* ErPS (No. 62): r2SCAN meta-GGA cell volume V 463.0 Å³, number of formula units Z 8
* LiHf2ZrOs2Ir3Al2Si (Imm2): r2SCAN meta-GGA cell volume V 365.8 Å³, number of formula units Z 2
* Ti₆V₈O₂₀(BO₄)(PO₄) (No. 1): r²SCAN+U cell volume V (Z = 1) 502.0 Å³, volume per atom 11.41 Å³
* PbRuO₃ (No. 221): MACE-MPA-0 (machine-learned potential) cell volume V (5 atoms) 64.20 Å³